First-principles data

MgAgGa3Sb4 (space group P-43m)
functional: r²SCAN+rVV10
crystallographic density Dx: 5.53 g cm⁻³
E_coh: 2.90 eV atom⁻¹
density of states at the Fermi level: 0.065 per eV per atom

NbMn6AlC2 (space group Fm-3m), (311) surface
functional: r2SCAN meta-GGA
γ_surf: 2.19 J/m²